Computed values

r²SCAN+U gives cobalt gallate in No. 74 (temp. 600 K) a frequency below which heat is carried (50%) of 75 cm-1 and a frequency below which heat is carried (90%) of 199 cm-1.
DFT-r2SCAN gives strontium cerate in No. 62 (temp. 300 K) a frequency below which heat is carried (50%) of 47 cm-1 and a frequency below which heat is carried (90%) of 189 cm-1.